Nb2O2I3Br in P1
functional: r2SCAN+D3(BJ)-ATM
ΔH$_{mix}$ relative to NbOBr$_2$ (C2) and NbOI$_2$ (C2): -0.865 meV per atom